DFT results

formula & symmetry & functional & result \\
\hline
Rh$_3$Pt$_5$ intermetallic & Cmmm, #65 & DFT (r2SCAN) & ΔE$_{hull}$ 9 meV/atom; cohesive energy 5.61 eV per atom; D(E$_F$) 1.56 per eV per atom; Sommerfeld constant without mass enhancement 29.44 mJ/(mol K²); crystallographic density D$_x$ 18.05 g/cc; ΔE$_f$ with SOC -0.029 eV per atom \\
TiCoIn & Cmcm & DFT (r2SCAN) & ΔE$_{hull}$ 140 meV/atom; cohesive energy 4.11 eV per atom; D(E$_F$) 0.38 per eV per atom; Sommerfeld constant without mass enhancement 2.64 mJ/(mol K²); crystallographic density D$_x$ 7.26 g/cc \\
LiAg$_2$Al intermetallic & Fm-3m, #225 & DFT (r2SCAN) & ΔE$_{hull}$ 0.0 meV/atom; cohesive energy 2.95 eV per atom; D(E$_F$) 0.26 per eV per atom; Sommerfeld constant without mass enhancement 2.44 mJ/(mol K²); crystallographic density D$_x$ 6.68 g/cc \\
Au$_2$PdGa intermetallic & Fmmm, #69 & DFT (r2SCAN) & ΔE$_{hull}$ 48 meV/atom; cohesive energy 3.73 eV per atom; D(E$_F$) 0.31 per eV per atom; Sommerfeld constant without mass enhancement 2.92 mJ/(mol K²); crystallographic density D$_x$ 14.52 g/cc; ΔE$_f$ with SOC -0.288 eV per atom \\